We ran HSE06 with spin–orbit coupling on electrons in Ag₂GaBSe₄ (I4̄) and found that its Seebeck coefficient at 900 K (doping 1e+18 per cm³) is -392 μV/K, its Seebeck coefficient at 900 K (doping 1e+19 per cm³) is -204 μV/K and its Seebeck coefficient at 900 K (doping 1e+20 per cm³) is -75 μV/K.
When holes in HgBr2 (P-3m1) is calculated with r2SCAN with spin–orbit coupling, the Seebeck coefficient at 900 K (doping 1e+18 per cm³) is 856 μV/K, the Seebeck coefficient at 900 K (doping 1e+19 per cm³) is 658 μV/K, the Seebeck coefficient at 900 K (doping 1e+20 per cm³) is 461 μV/K and the Seebeck coefficient at 900 K (doping 1e+21 per cm³) is 270 μV/K.
We ran r2SCAN with spin–orbit coupling on electrons in ordered ZnSe₀.₅S₀.₅ (R3m) and found that its Seebeck coefficient at 900 K (doping 1e+18 per cm³) is -412 μV/K, its Seebeck coefficient at 900 K (doping 1e+19 per cm³) is -223 μV/K and its Seebeck coefficient at 900 K (doping 1e+20 per cm³) is -80 μV/K.
We ran r2SCAN with spin–orbit coupling on holes in K₃Si(NO₃)F₆ (P6₃/mmc) (remark: The holes are so heavy that they may hop rather than move in bands, which the calculation assumes) and found that its Seebeck coefficient at 900 K (doping 1e+18 per cm³) is 759 μV/K, its Seebeck coefficient at 900 K (doping 1e+19 per cm³) is 561 μV/K, its Seebeck coefficient at 900 K (doping 1e+20 per cm³) is 362 μV/K and its Seebeck coefficient at 900 K (doping 1e+21 per cm³) is 158 μV/K.
When electrons in PbVO3Cl (Pnma) is calculated with HSE06 with spin–orbit coupling, the Seebeck coefficient at 900 K (doping 1e+18 per cm³) is -753 μV/K, the Seebeck coefficient at 900 K (doping 1e+19 per cm³) is -554 μV/K, the Seebeck coefficient at 900 K (doping 1e+20 per cm³) is -356 μV/K and the Seebeck coefficient at 900 K (doping 1e+21 per cm³) is -155 μV/K.
We ran HSE06 with spin–orbit coupling on holes in Ag2In2GeSe6 (Cc) and found that its Seebeck coefficient at 900 K (doping 1e+18 per cm³) is 731 μV/K, its Seebeck coefficient at 900 K (doping 1e+19 per cm³) is 536 μV/K, its Seebeck coefficient at 900 K (doping 1e+20 per cm³) is 341 μV/K and its Seebeck coefficient at 900 K (doping 1e+21 per cm³) is 162 μV/K.
When electrons in strontium scandium aluminum oxide (Sr₂ScAlO₅) (Ima2) is calculated with HSE06 with spin–orbit coupling, the Seebeck coefficient at 900 K (doping 1e+18 per cm³) is -554 μV/K, the Seebeck coefficient at 900 K (doping 1e+19 per cm³) is -357 μV/K and the Seebeck coefficient at 900 K (doping 1e+20 per cm³) is -172 μV/K.
We ran r2SCAN with spin–orbit coupling on holes in ordered Mg₀.₅Zn₀.₅Se₀.₅S₀.₅ (P3m1) and found that its Seebeck coefficient at 900 K (doping 1e+18 per cm³) is 719 μV/K, its Seebeck coefficient at 900 K (doping 1e+19 per cm³) is 521 μV/K, its Seebeck coefficient at 900 K (doping 1e+20 per cm³) is 328 μV/K and its Seebeck coefficient at 900 K (doping 1e+21 per cm³) is 162 μV/K.
We ran HSE06 with spin–orbit coupling on holes in Ba2SnS4 (P21/c) and found that its Seebeck coefficient at 900 K (doping 1e+18 per cm³) is 738 μV/K, its Seebeck coefficient at 900 K (doping 1e+19 per cm³) is 540 μV/K, its Seebeck coefficient at 900 K (doping 1e+20 per cm³) is 341 μV/K and its Seebeck coefficient at 900 K (doping 1e+21 per cm³) is 135 μV/K.
We ran r2SCAN with spin–orbit coupling on holes in cesium lutetium sulfide (CsLuS₂) (R3̄m) and found that its Seebeck coefficient at 900 K (doping 1e+18 per cm³) is 728 μV/K, its Seebeck coefficient at 900 K (doping 1e+19 per cm³) is 530 μV/K, its Seebeck coefficient at 900 K (doping 1e+20 per cm³) is 336 μV/K and its Seebeck coefficient at 900 K (doping 1e+21 per cm³) is 169 μV/K.
When holes in Ba3CaNb2O9 (P-3m1) is calculated with r2SCAN with spin–orbit coupling, the Seebeck coefficient at 900 K (doping 1e+18 per cm³) is 850 μV/K, the Seebeck coefficient at 900 K (doping 1e+19 per cm³) is 651 μV/K, the Seebeck coefficient at 900 K (doping 1e+20 per cm³) is 453 μV/K and the Seebeck coefficient at 900 K (doping 1e+21 per cm³) is 254 μV/K.
We ran r2SCAN with spin–orbit coupling on holes in sodium aluminum oxide (Na₇Al₃O₈) (P1̄) (remark: The holes are so heavy that they may hop rather than move in bands, which the calculation assumes) and found that its Seebeck coefficient at 900 K (doping 1e+18 per cm³) is 839 μV/K, its Seebeck coefficient at 900 K (doping 1e+19 per cm³) is 641 μV/K, its Seebeck coefficient at 900 K (doping 1e+20 per cm³) is 442 μV/K and its Seebeck coefficient at 900 K (doping 1e+21 per cm³) is 245 μV/K.
We ran r2SCAN with spin–orbit coupling on electrons in strontium indium niobium oxide (Sr₂InNbO₆) (P2₁/c) and found that its Seebeck coefficient at 900 K (doping 1e+18 per cm³) is -844 μV/K, its Seebeck coefficient at 900 K (doping 1e+19 per cm³) is -646 μV/K, its Seebeck coefficient at 900 K (doping 1e+20 per cm³) is -448 μV/K and its Seebeck coefficient at 900 K (doping 1e+21 per cm³) is -256 μV/K.
When electrons in pyrochlore lutetium stannate is calculated with r2SCAN with spin–orbit coupling, the Seebeck coefficient at 900 K (doping 1e+18 per cm³) is -498 μV/K, the Seebeck coefficient at 900 K (doping 1e+19 per cm³) is -302 μV/K and the Seebeck coefficient at 900 K (doping 1e+20 per cm³) is -128 μV/K.
We ran r2SCAN with spin–orbit coupling on electrons in Ag2MgSnSe4 (I-42m) (remark: The undoped crystal's own electrons and holes change the coefficient by 10 μV/K or more up to 10¹⁸ per cm³ at 600 K and up to 10¹⁹ at 900 K, and the second set's often at heavier doping and lower temperature too. Those values hang on the gap, and on giving electrons and holes the same relaxation time. r2SCAN usually makes a gap too narrow. HSE06 gives these bands a gap of 0.97 eV) and found that its Seebeck coefficient at 900 K (doping 1e+18 per cm³) is -197 μV/K, its Seebeck coefficient at 900 K (doping 1e+19 per cm³) is -190 μV/K and its Seebeck coefficient at 900 K (doping 1e+20 per cm³) is -89 μV/K.
We ran r2SCAN with spin–orbit coupling on holes in KNaTe (Pnma) and found that its Seebeck coefficient at 900 K (doping 1e+18 per cm³) is 719 μV/K, its Seebeck coefficient at 900 K (doping 1e+19 per cm³) is 521 μV/K, its Seebeck coefficient at 900 K (doping 1e+20 per cm³) is 325 μV/K and its Seebeck coefficient at 900 K (doping 1e+21 per cm³) is 142 μV/K.
We ran HSE06 with spin–orbit coupling on holes in LiNO₃ (lithium nitrate) (R3̄c) and found that its Seebeck coefficient at 900 K (doping 1e+18 per cm³) is 912 μV/K, its Seebeck coefficient at 900 K (doping 1e+19 per cm³) is 714 μV/K, its Seebeck coefficient at 900 K (doping 1e+20 per cm³) is 515 μV/K and its Seebeck coefficient at 900 K (doping 1e+21 per cm³) is 316 μV/K.
When electrons in cadmium antimonide (CdSb₂) (I4₁22) is calculated with HSE06 with spin–orbit coupling, the Seebeck coefficient at 900 K (doping 1e+18 per cm³) is -147 μV/K, the Seebeck coefficient at 900 K (doping 1e+19 per cm³) is -217 μV/K and the Seebeck coefficient at 900 K (doping 1e+20 per cm³) is -110 μV/K.
When electrons in Bi4V2O11 (Cm) is calculated with HSE06 with spin–orbit coupling, the Seebeck coefficient at 900 K (doping 1e+18 per cm³) is -661 μV/K, the Seebeck coefficient at 900 K (doping 1e+19 per cm³) is -463 μV/K, the Seebeck coefficient at 900 K (doping 1e+20 per cm³) is -271 μV/K and the Seebeck coefficient at 900 K (doping 1e+21 per cm³) is -114 μV/K.
When holes in SrLaAgSeS2 (Cmcm) is calculated with HSE06 with spin–orbit coupling, the Seebeck coefficient at 900 K (doping 1e+18 per cm³) is 716 μV/K, the Seebeck coefficient at 900 K (doping 1e+19 per cm³) is 518 μV/K, the Seebeck coefficient at 900 K (doping 1e+20 per cm³) is 323 μV/K and the Seebeck coefficient at 900 K (doping 1e+21 per cm³) is 147 μV/K.
We ran r2SCAN with spin–orbit coupling on holes in double perovskite barium yttrium niobate and found that its Seebeck coefficient at 900 K (doping 1e+18 per cm³) is 854 μV/K, its Seebeck coefficient at 900 K (doping 1e+19 per cm³) is 656 μV/K, its Seebeck coefficient at 900 K (doping 1e+20 per cm³) is 458 μV/K and its Seebeck coefficient at 900 K (doping 1e+21 per cm³) is 260 μV/K.
We ran HSE06 with spin–orbit coupling on holes in indium tin oxide (In₂Sn₂O₇) (Fd3̄m) and found that its Seebeck coefficient at 900 K (doping 1e+18 per cm³) is 794 μV/K, its Seebeck coefficient at 900 K (doping 1e+19 per cm³) is 595 μV/K, its Seebeck coefficient at 900 K (doping 1e+20 per cm³) is 397 μV/K and its Seebeck coefficient at 900 K (doping 1e+21 per cm³) is 205 μV/K.
When holes in ordered SrHf₀.₅Zr₀.₅O₃ (Fm3̄m) is calculated with HSE06 with spin–orbit coupling, the Seebeck coefficient at 900 K (doping 1e+18 per cm³) is 845 μV/K, the Seebeck coefficient at 900 K (doping 1e+19 per cm³) is 647 μV/K, the Seebeck coefficient at 900 K (doping 1e+20 per cm³) is 448 μV/K and the Seebeck coefficient at 900 K (doping 1e+21 per cm³) is 252 μV/K.
We ran r2SCAN with spin–orbit coupling on holes in ordered Mg₀.₅Cd₀.₅Te (Pmn2₁) and found that its Seebeck coefficient at 900 K (doping 1e+18 per cm³) is 658 μV/K, its Seebeck coefficient at 900 K (doping 1e+19 per cm³) is 460 μV/K, its Seebeck coefficient at 900 K (doping 1e+20 per cm³) is 268 μV/K and its Seebeck coefficient at 900 K (doping 1e+21 per cm³) is 101 μV/K.
When holes in ordered Sb₂Te₁.₅Se₁.₅ (Cm) is calculated with r2SCAN with spin–orbit coupling (remark: The undoped crystal's own electrons and holes change the coefficient by 10 μV/K or more up to 10¹⁸ per cm³ at 300 K, up to 10¹⁹ at 600 K and up to 10²⁰ at 900 K, and the second set's often at heavier doping and lower temperature too. Those values hang on the gap, and on giving electrons and holes the same relaxation time. r2SCAN usually makes a gap too narrow. HSE06 gives these bands a gap of 0.06 eV), the Seebeck coefficient at 900 K (doping 1e+18 per cm³) is 46 μV/K, the Seebeck coefficient at 900 K (doping 1e+19 per cm³) is 118 μV/K, the Seebeck coefficient at 900 K (doping 1e+20 per cm³) is 221 μV/K and the Seebeck coefficient at 900 K (doping 1e+21 per cm³) is 88 μV/K.
We ran r2SCAN with spin–orbit coupling on holes in Ag₂VO₂(AsO₄) (P1̄) (remark: The undoped crystal's own electrons and holes change the coefficient by 10 μV/K or more up to 10¹⁸ per cm³ at 900 K, and the second set's often at heavier doping and lower temperature too. Those values hang on the gap, and on giving electrons and holes the same relaxation time. r2SCAN usually makes a gap too narrow. HSE06 gives these bands a gap of 2.88 eV; The holes are so heavy that they may hop rather than move in bands, which the calculation assumes) and found that its Seebeck coefficient at 900 K (doping 1e+18 per cm³) is 814 μV/K, its Seebeck coefficient at 900 K (doping 1e+19 per cm³) is 630 μV/K, its Seebeck coefficient at 900 K (doping 1e+20 per cm³) is 432 μV/K and its Seebeck coefficient at 900 K (doping 1e+21 per cm³) is 233 μV/K.
When holes in C2H8Li2N10O3 (P-1) is calculated with r2SCAN with spin–orbit coupling (remark: The holes are so heavy that they may hop rather than move in bands, which the calculation assumes), the Seebeck coefficient at 900 K (doping 1e+18 per cm³) is 779 μV/K, the Seebeck coefficient at 900 K (doping 1e+19 per cm³) is 581 μV/K, the Seebeck coefficient at 900 K (doping 1e+20 per cm³) is 382 μV/K and the Seebeck coefficient at 900 K (doping 1e+21 per cm³) is 181 μV/K.
We ran r2SCAN with spin–orbit coupling on electrons in K2Sn2O3 (I213) and found that its Seebeck coefficient at 900 K (doping 1e+18 per cm³) is -694 μV/K, its Seebeck coefficient at 900 K (doping 1e+19 per cm³) is -497 μV/K, its Seebeck coefficient at 900 K (doping 1e+20 per cm³) is -306 μV/K and its Seebeck coefficient at 900 K (doping 1e+21 per cm³) is -147 μV/K.
We ran HSE06 with spin–orbit coupling on holes in Y₂Ge₂O₇ (yttrium digermanate) (C2/m) and found that its Seebeck coefficient at 900 K (doping 1e+18 per cm³) is 835 μV/K, its Seebeck coefficient at 900 K (doping 1e+19 per cm³) is 637 μV/K, its Seebeck coefficient at 900 K (doping 1e+20 per cm³) is 439 μV/K and its Seebeck coefficient at 900 K (doping 1e+21 per cm³) is 244 μV/K.
We ran HSE06 with spin–orbit coupling on holes in AgCuZnSnTe4 (I-4) and found that its Seebeck coefficient at 900 K (doping 1e+18 per cm³) is -60 μV/K, its Seebeck coefficient at 900 K (doping 1e+19 per cm³) is 90 μV/K, its Seebeck coefficient at 900 K (doping 1e+20 per cm³) is 199 μV/K and its Seebeck coefficient at 900 K (doping 1e+21 per cm³) is 84 μV/K.
When electrons in barium cadmium germanide (BaCd₂Ge₂) (I4/mmm) is calculated with r2SCAN with spin–orbit coupling (remark: The undoped crystal's own electrons and holes change the coefficient by 10 μV/K or more up to 10²¹ per cm³ at 300 K, up to 10²¹ at 600 K and up to 10²¹ at 900 K, and the second set's often at heavier doping and lower temperature too. Those values, of which some even have their sign reversed, hang on the overlap, and on giving electrons and holes the same relaxation time. r2SCAN can close a real gap), the Seebeck coefficient at 900 K (doping 1e+18 per cm³) is -8 μV/K, the Seebeck coefficient at 900 K (doping 1e+19 per cm³) is -8 μV/K, the Seebeck coefficient at 900 K (doping 1e+20 per cm³) is -10 μV/K and the Seebeck coefficient at 900 K (doping 1e+21 per cm³) is -29 μV/K.
We ran r2SCAN with spin–orbit coupling on holes in InI (indium monoiodide) (Cmcm) and found that its Seebeck coefficient at 900 K (doping 1e+18 per cm³) is 591 μV/K, its Seebeck coefficient at 900 K (doping 1e+19 per cm³) is 396 μV/K, its Seebeck coefficient at 900 K (doping 1e+20 per cm³) is 211 μV/K and its Seebeck coefficient at 900 K (doping 1e+21 per cm³) is 76 μV/K.